r2SCAN run on tetragonal CuAu7 (I4/mmm) finished: unit cell volume = 273.6 Å³, number of atoms in the cell = 16
r2SCAN+rVV10 run on CmSb12As11Te36 (Cm) finished: volume of the conventional unit cell = 3790 Å³, number of atoms in the cell = 120